Calculated properties

compound, method, cell volume V (Z = 4) [Å³], volume per atom [Å³]
beta-GaS, hybrid DFT (HSE06), 193.9, 24.24